DFT results

orthorhombic Ca2Al2O5 (space group Fmmm); DFT (r2SCAN); energy above hull 28 meV/atom; cohesive energy 6.12 eV/atom; density 3.47 g/cm³ [expt.: Ca2Al2O5 (orthorhombic, Ima2): density 3480 kg/m³ (prepared at 2500 MPa, X-ray density)]
rhombohedral AmCm3Zr4O14 (space group R-3m); DFT (r2SCAN); energy above hull 1 meV/atom; cohesive energy 7.09 eV/atom; density 8.59 g/cm³; net moment 1 μB per formula unit; formation energy with spin-orbit coupling -3.625 eV/atom
triclinic C18H5F5 (space group P-1); r²SCAN+rVV10; energy above hull 515 meV/atom; cohesive energy 5.62 eV/atom; density 1.62 g/cm³
C11H13N5O6 (space group P-1); r²SCAN+rVV10; energy above hull 411 meV/atom; cohesive energy 4.66 eV/atom; density 1.57 g/cm³
monoclinic C7H5ONS (space group P2_1); r²SCAN+rVV10; energy above hull 226 meV/atom; cohesive energy 5.19 eV/atom; density 1.59 g/cm³
monoclinic BaY4Si5O17 (space group P2_1/m); DFT (r2SCAN); energy above hull 0.0 meV/atom; cohesive energy 6.81 eV/atom; density 4.16 g/cm³
trigonal Ra3Rh2H12 (space group P-3m1); DFT (r2SCAN); energy above hull 0.0 meV/atom; cohesive energy 3.10 eV/atom; density 5.99 g/cm³; formation energy with spin-orbit coupling -0.556 eV/atom
cubic AgGaCr4S8 (space group F-43m); DFT (r2SCAN); energy above hull 0.0 meV/atom; cohesive energy 4.05 eV/atom; density 4.14 g/cm³